Computed values

[r²SCAN+rVV10] DySI (space group Pmmn): vibrational entropy (50 K) = 24.6 J/(mol K), vibrational entropy (100 K) = 54.0 J/(mol K), vibrational entropy (200 K) = 96.0 J/(mol K), vibrational entropy (298 K) = 123.6 J/(mol K), vibrational entropy (600 K) = 174.6 J/(mol K), vibrational entropy (1000 K) = 212.4 J/(mol K)
[DFT (r2SCAN)] KNH2SO3 (space group Pbcm): vibrational entropy (50 K) = 17.6 J/(mol K), vibrational entropy (100 K) = 51.2 J/(mol K), vibrational entropy (200 K) = 104.0 J/(mol K), vibrational entropy (298 K) = 144.0 J/(mol K), vibrational entropy (600 K) = 236.8 J/(mol K), vibrational entropy (1000 K) = 320.0 J/(mol K)
[DFT (r2SCAN)] AgZnInF6 (space group P-31c): vibrational entropy (50 K) = 36.0 J/(mol K), vibrational entropy (100 K) = 93.6 J/(mol K), vibrational entropy (200 K) = 191.7 J/(mol K), vibrational entropy (298 K) = 265.5 J/(mol K), vibrational entropy (600 K) = 411.3 J/(mol K), vibrational entropy (1000 K) = 523.8 J/(mol K)
[r²SCAN+U] MnGe2F6 (space group P21/c): vibrational entropy (50 K) = 40.5 J/(mol K), vibrational entropy (100 K) = 99.9 J/(mol K), vibrational entropy (200 K) = 199.8 J/(mol K), vibrational entropy (298 K) = 272.7 J/(mol K), vibrational entropy (600 K) = 418.5 J/(mol K), vibrational entropy (1000 K) = 530.1 J/(mol K)